KLaMn4P4 in P4/mmm by r²SCAN → unit cell volume (Z = 1) 200.3 Å³, volume per atom 20.03 Å³
Pd by GFN1-xTB (tight binding) → unit cell volume 63.37 Å³, number of atoms in the cell 4